ZrSiO4 [F-43m] was studied in DFT (PBE), where its volume of the unit cell equals 572.5 Å³, its number of atoms in the cell equals 24 and its volume per atom equals 23.85 Å³.

the potassium copper iron sulfide K₂Cu₄Fe₂S₅ [Cmmm, #65] was studied in DFT (r2SCAN), where its volume of the unit cell equals 941.7 Å³ and its number of atoms in the cell equals 52.

the titanium ruthenium silicide TiRu₆Si₅ [Cmmm, #65] was studied in HSE03, where its volume of the unit cell (Z = 2) equals 300.1 Å³.

Within DFT-LDA, LaRhGe3 [I4mm] is found to have a volume of the unit cell of 189.7 Å³ and a number of atoms in the cell of 10.

Within HSEsol, Ga₄SnSb₂Te [I4̄2m, #121] is found to have a volume of the unit cell (16 atoms) of 456.5 Å³.

Within SevenNet-0 (machine-learned potential), the palladium nickel platinum silicide PdNiPtSi₂ [Pmc2₁, #26] (remark: doubtful: it relaxed to a cell whose proportions differ from the given one's by over 8%) is found to have a volume of the unit cell of 135.3 Å³ and a number of formula units Z of 2.

Au₂ZnGeTe₂Se₂ [P1, #1] was studied in DFT-LDA, where its volume of the unit cell (8 atoms) equals 196.9 Å³.

Within HISS, AgSbAs2 [I-42d] is found to have a volume of the unit cell of 431.9 Å³ and a number of formula units Z of 4.

the rubidium aluminum molybdenum iodide RbAlMoI₇ [P2₁, #4] was studied in r2SCAN+rVV10, where its volume of the unit cell (Z = 2) equals 811.4 Å³.

Ba2CoPtN [P4/mmm] was studied in HSEsol (remark: not the ground state; doubtful), where its volume of the unit cell equals 108.6 Å³ and its number of atoms in the cell equals 5.

intermetallic Ta₃Fe₅Be₂ [P4/mbm, #127] was studied in DFT (r2SCAN), where its volume of the unit cell equals 241.8 Å³, its number of formula units Z equals 2 and its volume per atom equals 12.09 Å³.

Within SCAN, CsGeI₂Br [P4/mmm, #123] is found to have a volume of the unit cell of 196.6 Å³ and a number of atoms in the cell of 5.

Within r2SCAN+rVV10, intermetallic Pd₃Hg [I4/mmm, #139] is found to have a volume of the unit cell of 126.9 Å³ and a number of atoms in the cell of 8.

NaY(CO₃)₂ [R3̄, #148] was studied in hybrid DFT (HSE06), where its volume of the unit cell (hexagonal axes) equals 368.7 Å³ and its number of formula units Z equals 3.

Within DFT (PBEsol), TaV2N3 [P-6m2] is found to have a volume of the unit cell (Z = 1) of 55.06 Å³.

Within MACE-MPA-0 (machine-learned potential), Zn₃TeS₂ [I2₁2₁2₁, #24] is found to have a volume of the unit cell (24 atoms) of 503.7 Å³ and a volume per atom of 20.99 Å³.

Within DFT (PBEsol), the erbium iron carbide ErFeC₂ [Amm2, #38] is found to have a volume of the unit cell (Z = 2) of 92.75 Å³ and a volume per atom of 11.59 Å³.

the copper mercury gallium selenide CuHg₂GaSe₄ [I4̄2m, #121] was studied in rSCAN, where its volume of the unit cell equals 409.7 Å³, its number of formula units Z equals 2 and its volume per atom equals 25.61 Å³.

ordered TiSe₀.₅S₀.₅ [Imma, #74] was studied in BEEF-vdW (remark: doubtful: it relaxed to a cell whose proportions differ from the given one's by over 8%), where its volume of the unit cell equals 298.9 Å³, its number of atoms in the cell equals 16 and its volume per atom equals 18.68 Å³.

Within PET-OMat-S (machine-learned potential), CdS [R3m] is found to have a volume of the unit cell (hexagonal axes) of 471.0 Å³ and a number of atoms in the cell of 18.

Within DFT (r2SCAN), the lead chromium oxide Pb₆Cr₂O₉ [R32, #155] is found to have a volume of the unit cell (hexagonal axes, 51 atoms) of 856.8 Å³.

Within PET-OMAD-S+D3(BJ) (machine-learned potential), SiSe₂ [Ibam, #72] is found to have a volume of the unit cell of 295.8 Å³ and a number of formula units Z of 4.

Within DFT (PBE), intermetallic ScIr₄Al₈ [I4/mmm, #139] is found to have a volume of the unit cell of 407.4 Å³ and a number of formula units Z of 2.

Within DFT (r2SCAN), intermetallic Y₂NiRhGa₄ [Amm2, #38] is found to have a volume of the unit cell of 283.0 Å³ and a number of atoms in the cell of 16.

1T-PtS₂ was studied in rVV10, where its volume of the unit cell (Z = 1) equals 57.29 Å³.

Within DFT (r2SCAN), the europium osmium rhodium silicide EuOsRhSi₂ [I4̄m2, #119] is found to have a volume of the unit cell of 172.8 Å³ and a number of formula units Z of 2.

Within DFT (r2SCAN), KNaB₂O₄ [R3̄, #148] is found to have a volume of the unit cell (hexagonal axes) of 1810 Å³, a number of atoms in the cell of 144 and a volume per atom of 12.57 Å³.

Cs2USe4 [I4/mmm] was studied in hybrid DFT (HSE06), where its volume of the unit cell (Z = 2) equals 530.0 Å³ and its volume per atom equals 37.86 Å³.

Within DFT (r2SCAN), intermetallic KPt₄ [R3̄m, #166] is found to have a volume of the unit cell (hexagonal axes) of 1690 Å³ and a number of atoms in the cell of 90.

Within DFT (r2SCAN), intermetallic La₃Ni [Cmcm, #63] is found to have a volume of the unit cell (Z = 4) of 485.4 Å³.

the indium tin phosphide In₂SnP₂ [R3m, #160] was studied in DFT (r2SCAN), where its volume of the unit cell (hexagonal axes, 30 atoms) equals 828.6 Å³.

Within DFT (PBEsol), the chromium lead sulfide CrPbS₂ [R3̄m, #166] is found to have a volume of the unit cell (hexagonal axes) of 253.1 Å³, a number of formula units Z of 3 and a volume per atom of 21.09 Å³.